First-principles data

According to r2SCAN+rVV10, a-Zn-In-W-O (cation ratio Zn:In:W = 60:24:16) (remark: a learned potential made the glass) has a material density of 6.398 g/cm³, an E-modulus of 86.923 GPa, an average cation CN of 4.780, a mean bond distance of 2.019 Å and a ΔE_form of -1.801 eV/atom.

As measured, ZnP2O6 (amorphous) has a density of 2.88 g/cm³ (melt-quenched glass). According to DFT (r2SCAN), alpha-ZnP2O6 has a D_calc of 3.63 g/cm³, a signed distance to the hull of all other phases (positive above) of -35 meV/atom and an E_coh per atom of 5.03 eV/atom.

At the a learned potential level, a-Si-Sr-Ti-O (cation ratio Si:Sr:Ti = 75:19:6) shows a mass density ρ_m of 2.716 g/cm³, an atomic density (N) of 66.089 atoms/nm³ and an average cation coordination of 4.550.

When CuScSe2 (trigonal, P-3) is measured, the density is 5.39 g/cm³ (X-ray). According to r2SCAN+rVV10, orthorhombic CuScSe2 (Pnma) has a D_calc of 5.40 g/cm³, a signed distance to the hull of all other phases (positive above) of 10 meV/atom and an E_coh per atom of 4.71 eV/atom.

At the HSE06+D3 level, trigonal H8TiP2F6 (P-3m1) shows a D_calc of 2.068 g/cm³, a mean nearest-neighbour distance of 1.591 Å, a unit-cell parameter a of 6.394 Å, a unit-cell parameter c of 5.258 Å and a mean bond length between the P site and its 4 nearest neighbours of 1.391 Å.

According to r2SCAN+rVV10, Ba2Sr2SiTe2 (I212121) has a D_calc of 4.78 g/cm³, a signed distance to the hull of all other phases (positive above) of 64 meV/atom and an E_coh per atom of 3.94 eV/atom.

According to DFT (r2SCAN), cubic Mn7Ni5Al4 (P-43m) has a D_calc of 6.43 g/cm³, a signed distance to the hull of all other phases (positive above) of 37 meV/atom, an E_coh per atom of 4.11 eV/atom and a total DOS at the Fermi energy of 0.61 per eV per atom.

According to r2SCAN+rVV10, Ta3VS6 (P6322) has a D_calc of 7.50 g/cm³, a signed distance to the hull of all other phases (positive above) of -47 meV/atom, an E_coh per atom of 6.22 eV/atom and a total DOS at the Fermi energy of 0.05 per eV per atom.

According to DFT (r2SCAN), CoNi2Cu4 (I4/mmm) has a D_calc of 9.24 g/cm³, a signed distance to the hull of all other phases (positive above) of 21 meV/atom, an E_coh per atom of 4.22 eV/atom and a total DOS at the Fermi energy of 0.51 per eV per atom.

At the r2SCAN+rVV10 level, monoclinic GaSnBrCl4 (C2/m) shows a D_calc of 2.99 g/cm³.

According to DFT (r2SCAN), monoclinic Na3Mg2NbO6 (C2/m) has a D_calc of 3.90 g/cm³, a signed distance to the hull of all other phases (positive above) of 18 meV/atom and an E_coh per atom of 5.11 eV/atom.

According to r2SCAN+rVV10, tetragonal Mg2AuAlSe4 (I-42m) has a D_calc of 4.90 g/cm³.

According to DFT (r2SCAN), BSb3N (P321) has a D_calc of 5.44 g/cm³, a signed distance to the hull of all other phases (positive above) of 80 meV/atom, an E_coh per atom of 4.20 eV/atom and a total DOS at the Fermi energy of 0.44 per eV per atom.

At the DFT (r2SCAN) level, orthorhombic Zn3Te2Se (Imm2) shows a D_calc of 5.53 g/cm³, a signed distance to the hull of all other phases (positive above) of 15 meV/atom and an E_coh per atom of 2.56 eV/atom.

According to DFT (r2SCAN), monoclinic GeTeO5 (P2_1/c) has a D_calc of 6.39 g/cm³, a signed distance to the hull of all other phases (positive above) of 109 meV/atom and an E_coh per atom of 4.11 eV/atom.

According to r2SCAN+rVV10, monoclinic CoScVS4 (Cm) has a D_calc of 3.85 g/cm³, a signed distance to the hull of all other phases (positive above) of 108 meV/atom and an E_coh per atom of 5.06 eV/atom.